* Sc3Ir (space group Cmcm): optB86b-vdW magnetic moment per formula unit 0.00 μB
* LiAgO2 (space group C2/m): r2SCAN+rVV10 magnetic moment per formula unit 0.00 μB
* Fe4Co4SiGe3 (space group Cc): HSE12s (remark: doubtful: the cells may be in different spin or electronic states, so their differences needn't come from the stated change; another spin order may be lower) magnetic moment per formula unit 17.94 μB
* LaMnPb (space group P4/nmm): PBEsol (remark: not the ground state) magnetic moment per formula unit 3.74 μB
* Nb5Co4Ge (space group P4/mmm): r2SCAN magnetic moment per formula unit 0.00 μB
* CsV3Sn3Sb2 (space group P3m1): r2SCAN magnetic moment per formula unit 0.00 μB
* Na3PdIn3O8 (space group C2/m): r2SCAN magnetic moment per formula unit 0.00 μB
* Rh2TaGa (space group Fm-3m): r2SCAN (remark: the magnetic order is undecided) magnetic moment per formula unit 0.6 μB
* orthorhombic V2O5 (space group Pmmn): r2SCAN+U+rVV10 magnetic moment per formula unit 0.00 μB
* KC8 (space group Fddd): r2SCAN+rVV10 magnetic moment per formula unit 0.00 μB
* In2SCl3 (space group R-3m): r2SCAN+rVV10 magnetic moment per formula unit 0.00 μB
* BaSr2Pt3 (space group P-62m): r2SCAN+rVV10 magnetic moment per formula unit 0.00 μB
* Zn2P3Cl (space group C2/c): r2SCAN+rVV10 magnetic moment per formula unit 0.00 μB
* GdSn2 (space group Cmcm): WC (remark: other calculations of this phase find no net moment) magnetic moment per formula unit 7.05 μB
* Zr2CdN (space group P6_3/mmc): PBEsol magnetic moment per formula unit 0.00 μB
* CaNiIn4 (space group Cmcm): r2SCAN+rVV10 magnetic moment per formula unit 0.00 μB
* CoPtCu (space group Imm2): r2SCAN (remark: another spin order may be lower) magnetic moment per formula unit 2.39 μB
* NaTlGa2Te4 (space group P4/mcc): r2SCAN magnetic moment per formula unit 0.00 μB
* Pb2SeCl2 (space group P-3m1): r2SCAN+rVV10 magnetic moment per formula unit 0.00 μB
* Sr2TiFeO6 (space group P4/mmm): r2SCAN magnetic moment per formula unit 3.72 μB
* La2MnNiO6 (space group P21/c): r2SCAN+rVV10 magnetic moment per formula unit 5.0 μB
* KMnClF2 (space group P4/mmm): r2SCAN+U magnetic moment per formula unit 0.00 μB
* Tl2Te3 (space group C2/c): r2SCAN magnetic moment per formula unit 0.00 μB
* Sc4BCl6 (space group Pbam): r2SCAN+rVV10 magnetic moment per formula unit 0.00 μB
* CrPd4Au (space group Pmmm): HISS (remark: other calculations of this phase find no net moment) magnetic moment per formula unit 4.09 μB
* Ca2NiCoO6 (space group P2_1/c): r2SCAN (remark: the magnetic order is undecided) magnetic moment per formula unit 0.00 μB
* GeMo2O7 (space group Cmmm): r2SCAN+rVV10 magnetic moment per formula unit 0.00 μB
* Mn2VPb2O8 (space group P2_1/m): r2SCAN (remark: another spin order may be lower) magnetic moment per formula unit 6.99 μB
* PbV2O7 (space group Pa-3): r2SCAN+U magnetic moment per formula unit 0.00 μB
* Ag2Fe3Ge (space group R-3m): r2SCAN (remark: not the ground state) magnetic moment per formula unit 7.99 μB
* KNaTiF6 (space group P312): r2SCAN magnetic moment per formula unit 0.00 μB
* CsCe2Cl6 (space group C2): r2SCAN+U (remark: the magnetic order is undecided) magnetic moment per formula unit 3.00 μB